Compound & Functional & E − E$_{start}$ [eV] \\
\hline
Si: the Si(001) surface with 1 Cl and 2 F added, and 1 Si removed, structure 9d264c & PBEsol & -0.54 \\